First-principles data

Calculations on Y6Co2Al in Immm with r2SCAN yield a plasma frequency of 1.55 eV, a rms Fermi velocity of 1.80 ×10⁵ m/s, a resistivity times mean free path of 40.4 ×10⁻¹⁶ Ω m², a lowest plasma frequency of 1.26 eV, a highest plasma frequency of 1.81 eV and a resistivity times mean free path along best axis of 31.8 ×10⁻¹⁶ Ω m².